First-principles data

Calculations on SrO2 in C2/c (sheared by +0.75% between the [010] and [001] axes) with GLLB-SC (remark: doubtful: the differences between the cells may be largely numerical noise or rounding) yield a hole eff. mass (directional harmonic avg.) of 2.200 m_0. Calculations on MgZn4SeTe4 in Imm2 with PBEsol+U yield a hole eff. mass (directional harmonic avg.) of 0.256 m_0. Calculations on AuVO3 in R-3 with SCAN yield a hole eff. mass (directional harmonic avg.) of 1.614 m_0. With vdW-DF-cx, we obtain for Sn2TiSiO6 in R3 a hole eff. mass (directional harmonic avg.) of 0.437 m_0. With PBEsol, we obtain for Zn2Sn2GeO8 in C2/m (remark: doubtful) a hole eff. mass (directional harmonic avg.) of 3.744 m_0. Calculations on MgCd2HgTe4 in P3m1 with PBEsol yield a hole eff. mass (directional harmonic avg.) of 0.122 m_0, a shear modulus (VRH average) of 12.90 GPa, an E_Hill of 34.95 GPa, a single-crystal elastic constant C11 of 58.80 GPa and a single-crystal elastic constant C12 of 34.05 GPa. With PBEsol, we obtain for Ba5Te3SSe in Cm a hole eff. mass (directional harmonic avg.) of 0.428 m_0, a shear modulus (VRH average) of 19.93 GPa, an E_Hill of 50.33 GPa, a Poisson's ratio (Voigt–Reuss–Hill average) of 0.263 and a polycrystalline P-wave velocity of 3.477 km s⁻¹. With PBEsol, we obtain for YLiSTe in R-3m a hole eff. mass (directional harmonic avg.) of 0.671 m_0, a shear modulus (VRH average) of 19.83 GPa, an E_Hill of 52.48 GPa, a single-crystal elastic constant C11 of 73.30 GPa and a single-crystal elastic constant C12 of 44.12 GPa.